BeZnSi2As4 in I-42m, No. 121 by HSE -> cell volume (16 atoms) 321.8 Å³, volume per atom 20.11 Å³
Si4CGe3 in P3m1 by GGA-PBEsol -> cell volume 146.4 Å³, number of formula units Z 1, volume per atom 18.30 Å³
calcite-type strontium carbonate by r2SCAN+U -> cell volume (hexagonal axes, Z = 6) 432.3 Å³, volume per atom 14.41 Å³
Cr3Si-type V3As by r²SCAN -> cell volume (8 atoms) 104.1 Å³
cubic cadmium selenide in F-43m, No. 216 by PBE+D3(BJ) -> cell volume 229.2 Å³, number of formula units Z 4, volume per atom 28.65 Å³
barium zirconium titanium oxide (Ba2ZrTiO6) in Fm-3m, No. 225 by PET-MAD-S 1.6 (machine-learned potential) -> cell volume 549.0 Å³, number of atoms in the cell 40
Cd3STe2 in Cmc21, No. 36 by SG4 -> cell volume 737.3 Å³, number of atoms in the cell 24
breithauptite (NiSb) in P63/mmc by GGA-PBE -> cell volume 70.70 Å³, number of atoms in the cell 4
Y2MgGe2 in P4/mbm by r²SCAN -> cell volume (Z = 2) 223.8 Å³
intermetallic Ni4Ag5 in I4/mmm, No. 139 by r²SCAN -> cell volume 258.7 Å³, number of formula units Z 2, volume per atom 14.37 Å³
potassium gold fluoride (K5AuF8) in I-4, No. 82 by r²SCAN -> cell volume (28 atoms) 489.4 Å³, volume per atom 17.48 Å³
Ca7BeMn8Te8O48 in P1, No. 1 by r2SCAN+U -> cell volume (Z = 1) 883.4 Å³
Ba2Ti2S5O in I4/mmm, No. 139 by MACE-MPA-0 (machine-learned potential) -> cell volume 420.3 Å³, number of formula units Z 2, volume per atom 21.02 Å³
YCu in Pm-3m by GGA-PBE -> cell volume 41.94 Å³, number of atoms in the cell 2, volume per atom 20.97 Å³
hafnium titanium tin oxide (Hf2TiSnO8) in P2, No. 3 by r2SCAN+rVV10 -> cell volume (Z = 1) 138.1 Å³
aluminum indium nitride (Al7InN8) in Cmmm, No. 65 by GGA-PBE -> cell volume 290.2 Å³, number of formula units Z 2
ordered NbMo0.5W2.5 in Immm, No. 71 by HSE -> cell volume (16 atoms) 258.6 Å³, volume per atom 16.16 Å³
HfZrNbVN4 in P1, No. 1 by MACE-MPA-0 (machine-learned potential) -> cell volume (Z = 2) 177.8 Å³
rock-salt BaTe in Fm-3m by rVV10 -> cell volume (Z = 4) 352.3 Å³, volume per atom 44.04 Å³
intermetallic Rb2LiAlBi2 in Ibam, No. 72 by r2SCAN+rVV10 -> cell volume (Z = 4) 804.5 Å³
Pb3Sn2Se2Te3 in C2/m, No. 12 by HSE -> cell volume (20 atoms) 629.0 Å³
tetragonal tungsten trioxide in P4/ncc, No. 130 by GGA-PBE -> cell volume 227.3 Å³, number of atoms in the cell 16
tin scandium selenide (Sn3Sc2Se6) in P-31m, No. 162 by GGA-PBEsol -> cell volume (Z = 1) 294.5 Å³
thallium tantalum sulfide (Tl4Ta2S11) in P-1, No. 2 by PBE0 -> cell volume 957.1 Å³, number of atoms in the cell 34, volume per atom 28.15 Å³
intermetallic CaMg5Bi4 in P-3m1, No. 164 by PET-OMAD-S (machine-learned potential) -> cell volume (Z = 1) 284.8 Å³, volume per atom 28.48 Å³
Ni3GeSi2 in P21/m by SevenNet-0 (machine-learned potential) -> cell volume (12 atoms) 147.4 Å³
L12 PtCu3 by r²SCAN -> cell volume 50.15 Å³, number of formula units Z 1
intermetallic Na3Zn in Fm-3m, No. 225 by PET-OMAD-S (machine-learned potential) -> cell volume 430.2 Å³, number of formula units Z 4
Rb2PtAs2 in Cmcm by GGA-PBEsol -> cell volume (Z = 4) 598.4 Å³, volume per atom 29.92 Å³
sodium bismuth telluride (NaBiTe2) in P3m1, No. 156 by PET-OMat-S (machine-learned potential) -> cell volume 168.1 Å³, number of formula units Z 1, volume per atom 42.01 Å³
rubidium cadmium zinc phosphide (Rb2CdZnP2) in Pmm2, No. 25 by r²SCAN -> cell volume 169.2 Å³, number of atoms in the cell 6
scandium aluminum gallium oxide (Sc2AlGaO6) in Cm, No. 8 by GGA-PBE -> cell volume 237.1 Å³, number of formula units Z 2